DFT results

Task: estimate the r2SCAN meta-GGA result for the Mg 2p photoelectron line of cubic NiMg<sub>3</sub>O<sub>4</sub> (space group #221) (reference: magnesium, in space group 194).
Answer: core-level-to-VBM binding energy difference 48.42 eV, core-electron binding energy shift (ΔCEBE) -1.08 eV, initial-state contribution to the core-level shift -3.22 eV and final-state part of the XPS binding energy shift 2.14 eV

Q: What does HSE06 hybrid DFT give for the O 1s photoelectron line of B-V<sub>2</sub>O<sub>5</sub> (space group #15)?
A: The core-level-to-VBM binding energy difference is 526.55 eV.

Q: What does r2SCAN meta-GGA give for the Sc 2p photoelectron line of pyrochlore Sc<sub>2</sub>Si<sub>2</sub>O<sub>7</sub> (space group #227) (reference: scandium, in space group 194)?
A: The core-level-to-VBM binding energy difference is 399.37 eV, the core-electron binding energy shift (ΔCEBE) is 1.07 eV, the initial-state contribution to the core-level shift is -1.45 eV and the final-state part of the XPS binding energy shift is 2.51 eV.

Task: estimate the HSE06 hybrid DFT result for the Bi 4f7/2 photoelectron line of sillenite Bi<sub>12</sub>GeO<sub>20</sub>.
Answer: core-level-to-VBM binding energy difference 155.30 eV